Simulation summary

## Ti3B (Pmn21)
r2SCAN results
density: 4.57 g/cm³
energy above competing phases: 17 meV/atom
cohesive energy: 5.49 eV/atom
states at Fermi level: 0.57 per eV per atom

## GaReI$_6$ (P$\bar{1}$, #2)
r2SCAN+rVV10 results
density: 5.49 g/cm³
energy above competing phases: 118 meV/atom
cohesive energy: 2.66 eV/atom

## a-Ge$_{0.7}$Zr$_{0.3}$O$_2$
r2SCAN+rVV10 results
remark: a learned potential made the glass
density: 4.40 g/cm³

## V$_2$O$_5$ (P1, #1)
r2SCAN+rVV10 results
density: 3.72 g/cm³
energy above competing phases: 43 meV/atom
cohesive energy: 5.91 eV/atom
expt.: V2O5 (Pmmn): cohesive energy = 5.6292 eV per atom (0 K); V2O5 (rhombic, Pmmn): density = 3.357 g/cm³ (291 K)

## Li$_4$Y$_3$InF$_{16}$ (P$\bar{4}$, #81)
r2SCAN results
density: 4.23 g/cm³
energy above competing phases: 2 meV/atom
cohesive energy: 5.24 eV/atom

## Sn4GeSe5 (Pnma)
r2SCAN+rVV10 results
density: 5.90 g/cm³
energy above competing phases: 9 meV/atom
cohesive energy: 3.57 eV/atom

## BaPt$_3$Ga$_2$ (P6/mmm, #191)
LDA results
density: 13.09 g/cm³
energy above competing phases: -54 meV/atom
states at Fermi level: 0.31 per eV per atom

## TiFeRh3ZnAl2 (Pmm2)
r2SCAN results
density: 8.23 g/cm³
cohesive energy: 5.06 eV/atom
states at Fermi level: 0.211 per eV per atom